Simulation summary

| Compound | Symmetry | Theory | Result |
|---|---|---|---|
| Co₃PtN | Pm3̄m | r²SCAN + spin-orbit coupling | orbital moment per Co atom (M ∥ a) 0.029 Bohr magnetons; orbital moment per Pt atom (M ∥ a) 0.100 Bohr magnetons; orbital moment per N atom (M ∥ a) 0.003 Bohr magnetons |
| Li₆NBr₃ | Ibca | HSE06 | calculated band-gap energy 3.49 eV |